Simulation summary

| formula | space group | theory | result |
|---|---|---|---|
| WMoO6 | Amm2 | rev-vdW-DF2 | cell volume V (16 atoms) 203.7 Å³ |
| BaSrPBr | R3m | vdW-DF2 | unit cell volume (hexagonal axes) 440.7 Å³; number of atoms in the cell 12 |
| V3W | P4/mmm | DFT-PBEsol | unit cell volume (Z = 1) 54.50 Å³ |
| SmB₃O₆ | C2/c, No. 15 | DFT (r2SCAN) | unit cell volume (Z = 4) 396.4 Å³ |
| wurtzite GaAs | P6₃mc, No. 186 | PET-OMat-S (machine-learned potential) | unit-cell volume (4 atoms) 95.25 Å³ |
| CuGa | R3̄m, No. 166 | r2SCAN+rVV10 | conventional cell volume (hexagonal axes, Z = 6) 173.5 Å³ |
| GdIr4Sn6 | I-42m | PBE+U | unit-cell volume 484.9 Å³; number of formula units Z 2; volume per atom 22.04 Å³ |
| CaRhIn₄ | Pmma, No. 51 | DFT (r2SCAN) | unit cell volume 276.1 Å³; number of formula units Z 2 |
| Li₄SrSb₂ | P6₃/mmc, No. 194 | DFT (r2SCAN) | cell volume 327.2 Å³; number of formula units Z 2 |
| Ca2InGaSe5 | Cmc21 | r2SCAN+rVV10 | conventional cell volume (Z = 4) 877.0 Å³; volume per atom 24.36 Å³ |
| In₃PAs₂ | Cmc2₁, No. 36 | GFN1-xTB (tight binding) | conventional cell volume (24 atoms) 660.0 Å³ |
| Cd7HgSe8 | Cm | SevenNet-0 (machine-learned potential) | unit cell volume 963.5 Å³; number of formula units Z 2 |
| LiAgS | I4/mmm, No. 139 | DFT-PBE | unit cell volume 554.1 Å³; number of formula units Z 8 |
| orthorhombic AgAlO₂ | - | DFT (r2SCAN) | cell volume V 203.7 Å³; number of formula units Z 4 |
| Li₃CuCl₄ | I4̄2m, No. 121 | PET-OMat-S (machine-learned potential) | conventional cell volume 327.7 Å³; number of atoms in the cell 16 |
| YWC₂ | Pnma, No. 62 | PET-OMat-S (machine-learned potential) | unit-cell volume 209.1 Å³; number of formula units Z 4 |